Simulation summary

According to r2SCAN+rVV10 and r2SCAN, Fe(C<sub>4</sub>H<sub>4</sub>N<sub>8</sub>)(SCN)<sub>2</sub>·2H<sub>2</sub>O (P-1) has a wavenumber of the most intense infrared band of 3226 cm-1, an I<sub>IR</sub> of the strongest band of 4577 km/mol, a sum of infrared (IR) band intensities of 15613 km/mol and a highest polar longitudinal optical phonon frequency of 3414 cm-1.

According to r2SCAN+rVV10 and r2SCAN, Te2Se (R3m) has a wavenumber of the most intense infrared band of 77 cm-1, an I<sub>IR</sub> of the strongest band of 2160 km/mol, a sum of infrared (IR) band intensities of 2205 km/mol and a highest polar longitudinal optical phonon frequency of 205 cm-1.

According to r2SCAN+rVV10 and r2SCAN, Bi<sub>2</sub>Se<sub>3</sub> (C2/m) has a wavenumber of the most intense infrared band of 82 cm-1, an I<sub>IR</sub> of the strongest band of 818 km/mol, a sum of infrared (IR) band intensities of 1787 km/mol and a highest polar longitudinal optical phonon frequency of 192 cm-1.

According to r2SCAN+U and HSE06, Cr2SiO4 (Fddd) has a wavenumber of the most intense infrared band of 906 cm-1, an I<sub>IR</sub> of the strongest band of 1026 km/mol, a sum of infrared (IR) band intensities of 4881 km/mol and a highest polar longitudinal optical phonon frequency of 1022 cm-1.

At the DFT (r2SCAN) level, Zn<sub>2</sub>(BO<sub>3</sub>)(OH) (P2<sub>1</sub>) shows a wavenumber of the most intense infrared band of 1254 cm-1, an I<sub>IR</sub> of the strongest band of 1305 km/mol, a sum of infrared (IR) band intensities of 4997 km/mol and a highest polar longitudinal optical phonon frequency of 3554 cm-1.

At the DFT (r2SCAN) level, Zn(OH)<sub>2</sub> (P2<sub>1</sub>2<sub>1</sub>2<sub>1</sub>) shows a wavenumber of the most intense infrared band of 3311 cm-1, an I<sub>IR</sub> of the strongest band of 1207 km/mol, a sum of infrared (IR) band intensities of 4222 km/mol and a highest polar longitudinal optical phonon frequency of 3417 cm-1.

According to r2SCAN+rVV10 and r2SCAN, PdP2S6 (C2) has a wavenumber of the most intense infrared band of 583 cm-1, an I<sub>IR</sub> of the strongest band of 434 km/mol, a sum of infrared (IR) band intensities of 2003 km/mol and a highest polar longitudinal optical phonon frequency of 596 cm-1.

At the DFT (r2SCAN) level, Nd<sub>2</sub>MgSnO<sub>6</sub> (P2<sub>1</sub>/c) shows a wavenumber of the most intense infrared band of 396 cm-1, an I<sub>IR</sub> of the strongest band of 986 km/mol, a sum of infrared (IR) band intensities of 7613 km/mol and a highest polar longitudinal optical phonon frequency of 655 cm-1.

According to r2SCAN+U and HSE06, MgZnNiF<sub>6</sub> (P-31c) has a wavenumber of the most intense infrared band of 403 cm-1, an I<sub>IR</sub> of the strongest band of 853 km/mol, a sum of infrared (IR) band intensities of 2160 km/mol and a highest polar longitudinal optical phonon frequency of 569 cm-1.